First-principles data

Mo4SnPb3O16 [R3]
functional: PBEsol
unit cell volume (hexagonal axes): 1167 Å³
number of atoms in the cell: 72

Mg2GeSiN4 [P21]
functional: SevenNet-0 (machine-learned potential)
cell volume: 183.0 Å³
number of formula units Z: 2

VF5 [P4/n]
functional: rVV10
remark: doubtful: two programs disagree under rVV10
volume of the unit cell (12 atoms): 163.8 Å³

FeNiN [P4/mmm, #123]
functional: PET-OMat-S (machine-learned potential)
cell volume: 28.98 Å³
number of formula units Z: 1

MnCo3 [P-6m2, #187]
functional: r²SCAN
remark: doubtful
unit cell volume (4 atoms): 46.09 Å³

Ga2Al2As3P [Fmm2, #42]
functional: SevenNet-l3i5 (machine-learned potential)
conventional cell volume: 732.1 Å³
number of formula units Z: 4

Li2CaZrAs4 [P4mm]
functional: optB88-vdW
cell volume: 156.2 Å³
number of atoms in the cell: 8
volume per atom: 19.53 Å³

Ba3SrN2Br2 [Pm, #6]
functional: PET-OMAD-S (machine-learned potential)
cell volume: 218.4 Å³
number of formula units Z: 1
volume per atom: 27.30 Å³